DFT results

Compound; Symmetry; Functional; Result
LiCdSb; F-43m; PET-MAD-S 1.6 (machine-learned potential); "volume of the unit cell (Z = 4) 297.5 Å³; volume per atom 24.79 Å³"
cubic Hf3GeO8; #221; MACE-MPA-0 (machine-learned potential); "cell volume V 126.1 Å³; number of atoms in the cell 12"
orthorhombic YOCl; #59; HSE06+D3; "cell volume 132.9 Å³; number of atoms in the cell 6; volume per atom 22.15 Å³"
rhombohedral CrTi3Se8; #166; r2SCAN+rVV10; "unit cell volume (hexagonal axes) 799.6 Å³; number of atoms in the cell 36"
monoclinic Na4H4TeSSe2; #8; r2SCAN+D3(BJ)-ATM+SOC; cell volume V (24 atoms) 469.8 Å³
hexagonal AlN; #194; MACE-MPA-0 (machine-learned potential); volume of the conventional unit cell (Z = 2) 33.64 Å³
monoclinic Sr2SnPbSi; #6; PBEsol+D3; "unit cell volume (Z = 1) 146.9 Å³; volume per atom 29.37 Å³"
cubic RuGe; #221; DFT (LDA); "unit cell volume 26.54 Å³; number of atoms in the cell 2; volume per atom 13.27 Å³"
Al16Ti7OsO40; Fmm2; DFT-r2SCAN; "unit cell volume 2611 Å³; number of formula units Z 4"
triclinic V2SeS3N6Cl4; #1; HSE06+D3; "conventional cell volume 316.1 Å³; number of atoms in the cell 16"
Zr2MoC; P63/mmc; PET-OMat-S (machine-learned potential); "conventional cell volume 131.4 Å³; number of formula units Z 2"
trigonal Rb3Mg2PuBr9; #164; r2SCAN+rVV10; "unit cell volume 492.8 Å³; number of atoms in the cell 15"
orthorhombic MoPt3; #47; MACE-MPA-0 (machine-learned potential); "conventional cell volume 61.69 Å³; number of atoms in the cell 4"
tetragonal FePd2Pt; #123; DFT-r2SCAN; unit cell volume (Z = 1) 57.92 Å³
tetragonal Sc2Mg2Ru; #139; DFT-r2SCAN; volume of the unit cell (Z = 2) 206.3 Å³
rhombohedral In4GaN3As2; #160; DFT-r2SCAN; "unit-cell volume (hexagonal axes) 576.9 Å³; number of atoms in the cell 30; volume per atom 19.23 Å³"
Sc2TiC2; C2/m; DFT-r2SCAN; "conventional cell volume 291.6 Å³; number of formula units Z 4"
monoclinic BaAs3; #12; DFT-PBEsol; "cell volume 433.0 Å³; number of formula units Z 4"
hexagonal AgBSi; #194; DFT (LDA); "conventional cell volume (Z = 2) 80.96 Å³; volume per atom 13.49 Å³"
NiTiCl6; R3; rev-vdW-DF2; "cell volume (hexagonal axes) 529.5 Å³; number of atoms in the cell 24"
tetragonal TaIr; #123; DFT (LDA); unit cell volume (2 atoms) 30.60 Å³
TiSeS2; P21/m; DFT-HSE06; "cell volume V (Z = 2) 169.7 Å³; volume per atom 21.21 Å³"
monoclinic Y2NiF8; #12; r2SCAN+rVV10; "unit cell volume 281.5 Å³; number of atoms in the cell 22"
ThCo4Ni; P-6m2; DFT-r2SCAN; "volume of the unit cell 84.12 Å³; number of atoms in the cell 6"
rhombohedral AgRhO3; #148; DFT-r2SCAN; cell volume (hexagonal axes, Z = 6) 366.3 Å³
orthorhombic LiGe2N3; #36; DFT-PBEsol; "unit-cell volume 265.9 Å³; number of atoms in the cell 24"
cubic NiPt; #221; MEAM (force field); "unit-cell volume 25.58 Å³; number of atoms in the cell 2; volume per atom 12.79 Å³"
tetragonal Ca2VInAl2S8; #111; DFT-r2SCAN; "cell volume 323.1 Å³; number of formula units Z 1; volume per atom 23.08 Å³"
rhombohedral CdTe; #160; DFT-PBEsol; conventional cell volume (hexagonal axes, Z = 12) 820.2 Å³
Ca2ZnNSb; P4/mmm; DFT-r2SCAN; "cell volume 100.8 Å³; number of formula units Z 1"
TaMo2WCN3; P3m1; PET-OMat-S (machine-learned potential); volume of the conventional unit cell (8 atoms) 83.72 Å³
tetragonal In5AlSb6; #115; PET-OMat-S (machine-learned potential); "unit cell volume 424.7 Å³; number of formula units Z 1"